DFT results

Nb2V3Mo3 (Immm) was studied in DFT (r2SCAN), where its mean atoms-in-molecules (AIM) charge on Nb equals 0.14 e, its mean atoms-in-molecules (AIM) charge on V equals 0.58 e and its mean atoms-in-molecules (AIM) charge on Mo equals -0.68 e.

TlCdAsCl6 (P312) was studied in r²SCAN+rVV10, where its mean atoms-in-molecules (AIM) charge on Tl equals 0.79 e, its mean atoms-in-molecules (AIM) charge on Cd equals 1.23 e, its mean atoms-in-molecules (AIM) charge on As equals 1.37 e and its mean atoms-in-molecules (AIM) charge on Cl equals -0.57 e.